| formula | space group | system | experiment | method | remark | result |
|---|---|---|---|---|---|---|
| PdPtTiMg | F-43m | - | - | WC | - | density of states within about 0.2 eV of the Fermi level 0.797 states/eV per atom; mean Fermi velocity 3.630 10⁵ m/s |
| InBeRbCl4 | P2_1/m | - | - | r²SCAN+rVV10 | - | electron mass (along b) 1.5 m_e; electron mass (at 4° from the normal to the ab plane) 1.8 m_e; electron mass (at 4° from a) 4.8 m_e |
| GaNaK2P2 | Ibam | - | - | r²SCAN + spin-orbit coupling | - | undoped Seebeck coefficient (a, 900 K) -234 μV/K; undoped Seebeck coefficient (b, 900 K) -913 μV/K; undoped Seebeck coefficient (c, 900 K) -764 μV/K |
| TiSe2S | P2_1/m | (10-2) surface | - | r²SCAN+rVV10 | - | surface energy 0.22 J/m2 |
| La2W2O7(TeO3)2 | P-1 | - | - | r²SCAN | - | energy above hull 0.0 meV/atom; cohesive energy 5.87 eV/atom; density 6.72 g/cm³; formation energy with spin-orbit coupling -2.420 eV/atom |
| AlBe3AgO5 | R3m | - | - | r²SCAN, for its lowest face | - | surface energy 1.33 J/m²; surface ionisation energy of the face 5.77 eV |
| KO2 | C2/c | - | KO2 (α, tetragonal, I4/mmm): refractive index = 1.45 | r²SCAN shifted to the HSE06 gap | - | refractive index at long wavelengths 1.48; electronic permittivity 2.20; refractive index at 589 nm 1.54; birefringence at long wavelengths 0.244; birefringence at 589 nm 0.371; onset of direct absorption at 1 per μm 2.83 eV |
| Bi2YbCaK2 | P-4m2 | - | - | r²SCAN+rVV10 | - | volume 39.6 Å³/atom |
| SnZr3Te8 | P6_3mc | neutral zirconium self-interstitial (Zr_{i}), pure-element reservoirs, 24-atom supercell | - | HSE06 | doubtful: it includes the strain energy of another functional's geometry | formation energy -3.15 eV |
| Ti2Nb3 | R-3m | - | - | SevenNet-0 (machine-learned potential) | - | bulk modulus 142 GPa |
| Nb3As2P | Imm2 | neutral antisite arsenic on the phosphorus sublattice (As_{P}), pure-element reservoirs, 36-atom supercell | - | HSE06 | doubtful: it includes the strain energy of another functional's geometry | formation energy 0.57 eV |
| SnIn5La6 | Cmmm | - | - | r²SCAN | - | electrons per atom (filled shells, In 5p) 1.9; band centre from the Fermi level (filled shells, In 5p) -1.63 eV; electrons per atom (filled shells, Sn 5s) 1.4; band centre from the Fermi level (filled shells, Sn 5s) -7.34 eV; electrons per atom (filled shells, Sn 5p) 2.7; band centre from the Fermi level (filled shells, Sn 5p) -1.99 eV |
| Ni4Ta | I4/m | - | - | r²SCAN | - | net spin moment (with spin-orbit coupling) 0.00 μB per formula unit |
| W4HfS10 | C2/m | - | - | rVV10 | - | bulk modulus 49 GPa |
| OsAg3I2F6 | C2/m | - | - | r²SCAN | - | mean spins with what they induce (Os) 3 μB |
| PtIrGe2 | Pmn2_1 | - | - | r²SCAN | - | mean interband ε2 from 800 to 2500 nm 9.9 |